Computed values

* MgY₂S₄ (Cmc2₁): r2SCAN elastic stiffness constant C44 42.2 GPa, elastic stiffness constant C55 23.5 GPa, elastic stiffness constant C66 41.1 GPa
* Cu₂PtY₈ (C2/m): r2SCAN elastic stiffness constant C11 83.3 GPa, elastic stiffness constant C12 36.8 GPa, elastic stiffness constant C13 45.0 GPa, elastic stiffness constant C22 92.4 GPa, elastic stiffness constant C23 38.3 GPa, elastic stiffness constant C33 88.5 GPa
* CrSnP₂O₈ (P2₁/m): r²SCAN+U elastic stiffness constant C11 99.6 GPa, elastic stiffness constant C12 12.6 GPa, elastic stiffness constant C13 30.2 GPa, elastic stiffness constant C22 121 GPa, elastic stiffness constant C23 -15.5 GPa, elastic stiffness constant C33 111 GPa
* p-dichlorobenzene (C₆H₄Cl₂) (P2₁/c): r²SCAN+rVV10 elastic stiffness constant C44 5.1 GPa, elastic stiffness constant C55 4.1 GPa, elastic stiffness constant C66 5.8 GPa, elastic stiffness constant C15 -0.3 GPa, elastic stiffness constant C25 -0.1 GPa, elastic stiffness constant C35 0.5 GPa
* MoNaK₂F₆ (Fm3̄m): r²SCAN+U elastic stiffness constant C11 105 GPa, elastic stiffness constant C12 19.5 GPa, elastic stiffness constant C44 17.2 GPa
* Li2Co12P7 (P-6): r2SCAN elastic stiffness constant C11 327 GPa, elastic stiffness constant C12 147 GPa, elastic stiffness constant C13 137 GPa, elastic stiffness constant C33 260 GPa, elastic stiffness constant C44 115 GPa
* Bi5Fe2O12 (C2/m): r²SCAN+U elastic stiffness constant C46 2.9 GPa
* Ag₂Ba₂TeSe₂ (C2/m): r²SCAN+rVV10 elastic stiffness constant C11 59.5 GPa, elastic stiffness constant C12 34.1 GPa, elastic stiffness constant C13 27.4 GPa, elastic stiffness constant C22 82.1 GPa, elastic stiffness constant C23 18.6 GPa, elastic stiffness constant C33 64.1 GPa
* CrFeCoO₄ (Imma): r²SCAN+U elastic stiffness constant C11 302 GPa, elastic stiffness constant C12 128 GPa, elastic stiffness constant C13 160 GPa, elastic stiffness constant C22 331 GPa, elastic stiffness constant C23 155 GPa, elastic stiffness constant C33 281 GPa
* CoPO4 (Pnma): r²SCAN+U elastic stiffness constant C11 187 GPa, elastic stiffness constant C12 0.4 GPa, elastic stiffness constant C13 74.0 GPa, elastic stiffness constant C22 114 GPa, elastic stiffness constant C23 4.8 GPa, elastic stiffness constant C33 151 GPa
* SnSb3Te6 (Cm): r²SCAN+rVV10 elastic stiffness constant C44 20.8 GPa, elastic stiffness constant C55 15.6 GPa, elastic stiffness constant C66 10.8 GPa, elastic stiffness constant C15 -2.0 GPa, elastic stiffness constant C25 6.1 GPa, elastic stiffness constant C35 -7.5 GPa
* Sc2RhCu (Pmma): r2SCAN elastic stiffness constant C44 47.8 GPa, elastic stiffness constant C55 57.1 GPa, elastic stiffness constant C66 52.6 GPa
* PdFeZr₂ (P4/mmm): r2SCAN elastic stiffness constant C11 196 GPa, elastic stiffness constant C12 90.1 GPa, elastic stiffness constant C13 101 GPa, elastic stiffness constant C33 203 GPa, elastic stiffness constant C44 30.1 GPa, elastic stiffness constant C66 28.2 GPa
* CuK₄CsAs₂ (P6₃/mmc): r²SCAN+rVV10 elastic stiffness constant C11 34.0 GPa, elastic stiffness constant C12 15.0 GPa, elastic stiffness constant C13 5.0 GPa, elastic stiffness constant C33 50.0 GPa, elastic stiffness constant C44 3.4 GPa
* IrCrSc₂O₈ (Cmmm): r2SCAN elastic stiffness constant C44 61.4 GPa, elastic stiffness constant C55 147 GPa, elastic stiffness constant C66 33.8 GPa
* Cu₅Pd₇La (Imm2): r2SCAN elastic stiffness constant C44 49.2 GPa, elastic stiffness constant C55 44.4 GPa, elastic stiffness constant C66 44.8 GPa
* In₃Pd₂Mg₄ (C2/m): r2SCAN elastic stiffness constant C11 104 GPa, elastic stiffness constant C12 50.2 GPa, elastic stiffness constant C13 36.7 GPa, elastic stiffness constant C22 134 GPa, elastic stiffness constant C23 53.1 GPa, elastic stiffness constant C33 108 GPa
* cubic barium zirconium oxide (Pm3̄m): r2SCAN elastic stiffness constant C11 319 GPa, elastic stiffness constant C12 85.6 GPa, elastic stiffness constant C44 91.0 GPa
* Al₉Ir₃La₂ (Cmcm): r2SCAN elastic stiffness constant C11 257 GPa, elastic stiffness constant C12 99.0 GPa, elastic stiffness constant C13 60.1 GPa, elastic stiffness constant C22 250 GPa, elastic stiffness constant C23 79.0 GPa, elastic stiffness constant C33 201 GPa
* C₁₃H₉N₅O₅Zn (C2/c): r²SCAN+rVV10 elastic stiffness constant C11 119 GPa, elastic stiffness constant C12 25.8 GPa, elastic stiffness constant C13 28.4 GPa, elastic stiffness constant C22 66.8 GPa, elastic stiffness constant C23 22.7 GPa, elastic stiffness constant C33 32.8 GPa
* CaSn2Br6 (C2/m): r²SCAN+rVV10 elastic stiffness constant C46 7.7 GPa
* stannic pyrophosphate (SnP₂O₇) (P1̄): r2SCAN elastic stiffness constant C44 26.8 GPa, elastic stiffness constant C55 37.0 GPa, elastic stiffness constant C66 51.4 GPa, elastic stiffness constant C14 22.7 GPa, elastic stiffness constant C15 -4.0 GPa, elastic stiffness constant C16 2.4 GPa
* GaEu (C2/m): r2SCAN elastic stiffness constant C44 7.7 GPa, elastic stiffness constant C55 31.6 GPa, elastic stiffness constant C66 19.9 GPa, elastic stiffness constant C15 1.0 GPa, elastic stiffness constant C25 -6.5 GPa, elastic stiffness constant C35 11.1 GPa
* Ir₅AgS₈ (F4̄3m): r2SCAN elastic stiffness constant C11 168 GPa, elastic stiffness constant C12 115 GPa, elastic stiffness constant C44 33.0 GPa
* La3N2Se (P-3m1): r2SCAN elastic stiffness constant C11 169 GPa, elastic stiffness constant C12 71.8 GPa, elastic stiffness constant C13 70.5 GPa, elastic stiffness constant C33 181 GPa, elastic stiffness constant C44 62.6 GPa, elastic stiffness constant C14 8.7 GPa
* Pd₃Ge (Immm): r2SCAN elastic stiffness constant C11 170 GPa, elastic stiffness constant C12 138 GPa, elastic stiffness constant C13 168 GPa, elastic stiffness constant C22 258 GPa, elastic stiffness constant C23 101 GPa, elastic stiffness constant C33 205 GPa
* KH4C2PO6 (P21): r2SCAN elastic stiffness constant C44 14.0 GPa, elastic stiffness constant C55 17.8 GPa, elastic stiffness constant C66 11.9 GPa, elastic stiffness constant C15 10.2 GPa, elastic stiffness constant C25 -3.1 GPa, elastic stiffness constant C35 7.7 GPa
* Ga₄Np (Imma): r2SCAN elastic stiffness constant C44 49.4 GPa, elastic stiffness constant C55 46.9 GPa, elastic stiffness constant C66 60.4 GPa
* GaZnAuZr (Pmmm): r2SCAN elastic stiffness constant C44 67.0 GPa, elastic stiffness constant C55 62.1 GPa, elastic stiffness constant C66 79.3 GPa
* C₂₃H₂₈NO₃P (P1): r²SCAN+rVV10 elastic stiffness constant C44 11.7 GPa, elastic stiffness constant C55 4.2 GPa, elastic stiffness constant C66 4.5 GPa, elastic stiffness constant C14 -0.7 GPa, elastic stiffness constant C15 0.3 GPa, elastic stiffness constant C16 -1.1 GPa
* MnCuCaTe₃ (P2₁/m): r²SCAN+rVV10 elastic stiffness constant C44 24.4 GPa, elastic stiffness constant C55 16.5 GPa, elastic stiffness constant C66 27.2 GPa, elastic stiffness constant C15 -1.5 GPa, elastic stiffness constant C25 -4.1 GPa, elastic stiffness constant C35 0.4 GPa
* Al₇Pt₄La₃ (C2/m): r2SCAN elastic stiffness constant C46 -0.2 GPa